Simulation summary

Ru2MoGa (P4/mmm) was studied in r2SCAN, where its states at the Fermi level per eV per atom of its element (Ru 4d) equals 0.52, its states at the Fermi level per eV per atom of its element (Mo 4d) equals 1.05, its states at the Fermi level per eV per atom of its element (Ga 4s) equals 0.017 and its states at the Fermi level per eV per atom of its element (Ga 4p) equals 0.060.
Pt3Ag (Cmmm) was studied in r2SCAN, where its formation energy equals -0.04 eV/atom.
The (11-20) facet of rhombohedral RbScS2 (R-3m, no. 166) (7.6-Å-thick slab) was studied in HISS (remark: doubtful: it includes the strain energy of another functional's geometry), where its surface energy equals 0.52 J/m2.
Within HSE06, tetragonal CaMg3SiN4 (I4_1/a, no. 88) is found to have a formation energy of -1.06 eV/atom.